First-principles data

MACE-MPA-0 (machine-learned potential) predicts that Al4BAs4Sb (R3m) has a volume of the unit cell (hexagonal axes, 30 atoms) of 681.8 Å³. PET-OMAD-S (machine-learned potential) gives LiAg₂CuSe₂ (P-6m2) a volume of the unit cell of 98.68 Å³, a number of atoms in the cell of 6 and a volume per atom of 16.45 Å³. rev-vdW-DF2 gives monoclinic niobium ditelluride (C2/m) a volume of the unit cell (Z = 6) of 472.0 Å³ and a volume per atom of 26.22 Å³. SevenNet-l3i5 (machine-learned potential) gives MgZn₂O₃ (I-4m2) a volume of the unit cell of 148.0 Å³ and a number of formula units Z of 2. r²SCAN gives Al₃Ga₂NP₄ (P1) a volume of the unit cell of 179.3 Å³ and a number of atoms in the cell of 10. r2SCAN+U predicts that Mg₆ZnMnO₈ (P4/mmm) has a volume of the unit cell of 153.8 Å³, a number of formula units Z of 1 and a volume per atom of 9.610 Å³. r2SCAN+D3(BJ) predicts that silicon diselenide (Ibam) has a volume of the unit cell of 332.6 Å³ and a number of atoms in the cell of 12. PET-OMat-S (machine-learned potential) gives In₃Ga₂AlN₆ (P3m1) a volume of the unit cell of 164.2 Å³ and a number of formula units Z of 1. GGA-PBE gives Tm₂Pt₂In (P4/mbm) a volume of the unit cell of 215.7 Å³ and a number of atoms in the cell of 10. MACE-MPA-0+D3(BJ) (machine-learned potential) gives α-bismuth selenide a volume of the unit cell (hexagonal axes, 15 atoms) of 424.3 Å³. r²SCAN gives Sn₃Si₅ (I-42m) a volume of the unit cell (16 atoms) of 403.5 Å³. r²SCAN gives Rb2MnS4 (I41/amd) a volume of the unit cell (28 atoms) of 877.5 Å³ and a volume per atom of 31.34 Å³. PET-OMat-S (machine-learned potential) predicts that MnFe₂Si₃ (Cmmm) has a volume of the unit cell of 159.1 Å³ and a number of atoms in the cell of 12. optB86b-vdW gives Rb4O (Pbam) a volume of the unit cell of 504.0 Å³, a number of atoms in the cell of 10 and a volume per atom of 50.40 Å³. r²SCAN gives γ-germanium nitride a volume of the unit cell (Z = 8) of 554.4 Å³ and a volume per atom of 9.900 Å³. r²SCAN predicts that KGaSnO₄ (Pmc2₁) has a volume of the unit cell (Z = 4) of 336.6 Å³.